- GaN–a-Dy₀.₇Mg₀.₃O₁.₃₅ interface: r2SCAN (remark: a learned potential made the glass) mass density of the insulator 7.067 g/cc, high-frequency dielectric constant of the insulator 3.614